Calculated properties

* TiSi<sub>2</sub>O<sub>6</sub> (C2): RPBE cell volume (Z = 2) 274.7 Å³
* V<sub>16</sub>ZnMg<sub>3</sub>O<sub>36</sub> (P1): r²SCAN+U unit cell volume 645.7 Å³, number of formula units Z 1, volume per atom 11.53 Å³
* CaO<sub>2</sub> (I4/mmm): DFT-LDA unit-cell volume (6 atoms) 67.71 Å³
* NiAg<sub>3</sub> (Pm-3m): DFT (PBE) unit cell volume (Z = 1) 63.99 Å³
* CuPdNi<sub>2</sub>Mg<sub>4</sub> (C2/m): EAM (force field) cell volume V 275.7 Å³, number of formula units Z 2, volume per atom 17.23 Å³
* VTaAg<sub>2</sub>O<sub>6</sub> (Pmc2<sub>1</sub>): DFT (r2SCAN) volume of the unit cell (Z = 2) 237.4 Å³
* Al<sub>2</sub>Ga<sub>2</sub>PAs<sub>3</sub> (Amm2): PBE+D3 volume of the unit cell (16 atoms) 366.9 Å³, volume per atom 22.93 Å³
* Ag<sub>2</sub>Nb (P6/mmm): DFT (PBEsol) volume of the unit cell (3 atoms) 49.99 Å³
* CoFe<sub>6</sub>Mo (P-6m2): MACE-MPA-0 (machine-learned potential) volume of the conventional unit cell 94.68 Å³, number of formula units Z 1
* Bi<sub>2</sub>BaO<sub>6</sub> (P-31m): DFT (r2SCAN) unit cell volume 157.4 Å³, number of atoms in the cell 9
* GeTiTe3 (R-3): r²SCAN+D3(BJ) (remark: doubtful) unit cell volume (hexagonal axes) 848.7 Å³, number of atoms in the cell 30
* Li2CdGeSe4 (I-42m): DFT (PBE) conventional cell volume (Z = 2) 403.2 Å³, volume per atom 25.20 Å³
* CsICl<sub>2</sub> (R-3m): DFT (r2SCAN) unit cell volume (hexagonal axes, Z = 3) 433.3 Å³
* ordered Ba0.5Ca0.5O2 (P-1): DFT (r2SCAN) unit cell volume (6 atoms) 90.54 Å³
* BiRu<sub>4</sub>P (P4mm): PET-OMat-S (machine-learned potential) volume of the unit cell 97.98 Å³, number of atoms in the cell 6
* Au<sub>2</sub>TeSe (Cmc2<sub>1</sub>): DFT (PBEsol) conventional cell volume 394.9 Å³, number of atoms in the cell 16
* Sn<sub>3</sub>Sb<sub>4</sub> (R-3m): r²SCAN+rVV10 conventional cell volume (hexagonal axes, Z = 6) 1227 Å³
* WN2 (P-6m2): DFT (r2SCAN) unit-cell volume 28.55 Å³, number of formula units Z 1, volume per atom 9.516 Å³
* L12 Ni3Pt (Pm-3m): LAK (remark: doubtful) unit cell volume (4 atoms) 50.15 Å³
* Nb15Si4N21 (P-6m2): DFT (r2SCAN) volume of the conventional unit cell 431.2 Å³, number of atoms in the cell 40, volume per atom 10.78 Å³
* Bi<sub>2</sub>PtPd<sub>5</sub> (Pbam): DFT (r2SCAN) unit-cell volume 276.8 Å³, number of formula units Z 2
* RuLaP (P4/nmm): DFT (r2SCAN) cell volume V (Z = 2) 134.5 Å³, volume per atom 22.42 Å³
* Ir<sub>5</sub>MnMg<sub>2</sub>B<sub>2</sub> (P4/mbm): DFT (r2SCAN) unit cell volume 258.4 Å³, number of formula units Z 2
* YSe (P63mc): SevenNet-l3i5 (machine-learned potential) (remark: doubtful: it relaxed to a cell whose proportions differ from the given one's by over 8%) unit cell volume 125.4 Å³, number of atoms in the cell 4